Computed values

| Crystal | Space group | Functional | Remark | Bulk/shear modulus ratio | Longitudinal sound velocity [km s⁻¹] | Transverse speed of sound [km s⁻¹] | Mean sound speed [km s⁻¹] | T<sub>D</sub> [K] | κ<sub>L</sub>,min [W/m·K] |
|---|---|---|---|---|---|---|---|---|---|
| Sc<sub>3</sub>SbP | Pmmn, #59 | r2SCAN meta-GGA | metallic, and in good metals electrons carry most of the heat | 2.06 | 5.62 | 3.05 | 3.41 | 363 | 0.84 |
| ZnIr<sub>3</sub>Sc<sub>4</sub> | R-3m, #166 | r2SCAN meta-GGA | metallic, and in good metals electrons carry most of the heat | 2.41 | 4.81 | 2.49 | 2.78 | 323 | 0.83 |
| CsGaUO<sub>10</sub>P<sub>2</sub> | P-1, #2 | r2SCAN meta-GGA | - | 2.16 | 3.47 | 1.86 | 2.07 | 239 | 0.60 |
| Ag4AuSn | Amm2 | r2SCAN meta-GGA | metallic, and in good metals electrons carry most of the heat | 4.34 | 3.34 | 1.40 | 1.59 | 179 | 0.49 |
| AlInAg<sub>2</sub>O<sub>4</sub> | P-3m1, #164 | r2SCAN meta-GGA | - | 3.72 | 5.36 | 2.39 | 2.69 | 343 | 1.0 |
| C<sub>10</sub>H<sub>12</sub>AgF<sub>3</sub>N<sub>2</sub>O<sub>2</sub> | P-1, #2 | r²SCAN+rVV10 | - | 3.34 | 3.60 | 1.66 | 1.88 | 266 | 0.87 |
| Sr7CaRh2O12 | R32 | r2SCAN meta-GGA | - | 1.85 | 5.83 | 3.27 | 3.63 | 444 | 1.2 |
| Pd<sub>12</sub>ZrLa<sub>3</sub> | P4/mmm, #123 | r2SCAN meta-GGA | metallic, and in good metals electrons carry most of the heat | 2.40 | 4.42 | 2.29 | 2.56 | 292 | 0.73 |